Computed values

| crystal | space group | functional | result |
|---|---|---|---|
| Ba2Co2O5 | C2/c | r²SCAN+U | energy difference ΔE = E(AFM) − E(FM) with both states in the same structure -238.8 meV per magnetic atom; Δ(E_↑↓ − E_↑↑) per 1% increase in cell volume 5.73 meV per magnetic atom; relative volume excess of the ferromagnetic state over the antiparallel spin state 1.51 %; FM/AFM ratio of local magnetic moment magnitudes 1.04 |
| AlZn | P4/mmm | r²SCAN, from the optical spectrum | plasma frequency ω_p of the free electrons 12.07 eV |